r2SCAN+rVV10 predicts that BiBa4SbAt2 (#10) has an energy above hull of 0.0 meV/atom, a density of 5.74 g/cm³ and a formation energy with spin-orbit coupling of -1.474 eV/atom.
HSE06 gives a neutral missing Ca atom (VCa) (site 2 of 2) in MgCa3O4 (#123) (32-atom simulation cell) a calculated widest gap near the Fermi level of 3.920 eV, a calculated gap between filled and empty levels of 0.000 eV, a net spin moment of the cell of 2 μB and a largest spin moment on one atom of 0.693 μB.